DFT results

a-Ga2O3, substitutional S impurity at the O site, mean of the individual site values by HSE06 (remark: this method failed its lab check; a learned potential made the glass; only 1 of 6 sites gave a value) => (−/0) level relative to the valence band maximum 4.05 eV, (−/0) level's depth below the conduction band minimum -0.19 eV
a-Ta2O5, substitutional S impurity at the Ta site, mean of the individual site values by HSE06 (remark: this method failed its lab check; a learned potential made the glass) => (0/+) level relative to the valence band maximum 4.32 eV, (0/+) level's depth below the conduction band minimum 0.57 eV, (−/0) level relative to the valence band maximum 1.70 eV, (−/0) level's depth below the conduction band minimum 3.18 eV, (−/+) level relative to the valence band maximum 3.01 eV, (−/+) level's depth below the conduction band minimum 1.88 eV
Bi2CuSbO6 (space group P21/c), substitutional N impurity at the O site, 4e Wyckoff site, (x, y, z) = (0.36, 0.05, 0.23) by r2SCAN with HSE06 band edges (remark: further charges may be stable) => (−/0) level relative to the valence band maximum 0.71 eV, (−/0) level's depth below the conduction band minimum 2.17 eV
β-trisilicon tetranitride (space group P63/m), substitutional Ti impurity at the Si site by HSE06 => (−/0) level relative to the valence band maximum 3.60 eV, (−/0) level's depth below the conduction band minimum 2.18 eV, (2−/−) level relative to the valence band maximum 5.40 eV, (2−/−) level's depth below the conduction band minimum 0.38 eV
HfZrO4 (hafnium zirconate) (space group Pc), substitutional Al impurity at the Zr site adjacent to a substitutional La impurity at the Zr site, chemically ordered alloy by PBE0 (remark: the host may rearrange around Al_Zr–La_Zr(0)) => (2−/0) level relative to the valence band maximum 1.97 eV
calcium niobium oxide Ca4Nb2O9 (space group P21/c), O vacancy, 4e Wyckoff site, (x, y, z) = (0.15, 0.67, 0.6) by HSE06 (remark: further charges may be stable; By its imaginary polar vibration the perfect crystal would distort at 0 K, and these numbers are for the undistorted form) => (+/2+) level relative to the valence band maximum 4.03 eV, (+/2+) level's depth below the conduction band minimum 0.57 eV
lanthanum yttrium rhodium oxide La2YRhO6 (space group P21/c), Y vacancy by HSE06 => (3−/2−) level relative to the valence band maximum 0.80 eV, (3−/2−) level's depth below the conduction band minimum 2.83 eV
Ba2GeO4 (space group P21/c), La on Ba's site, site 4e at 0.04 -0.0 0.3 by r2SCAN with HSE06 band edges => (−/+) level relative to the valence band maximum 4.33 eV, (−/+) level's depth below the conduction band minimum 1.49 eV